First-principles data

Cd<sub>3</sub>Cl<sub>8</sub>Cu (C2/m) by r2SCAN+rVV10 → mean atomic volume 24 Å³/atom
NaLaCdCl6 (P-31c) by r2SCAN+rVV10 → mean atomic volume 28 Å³/atom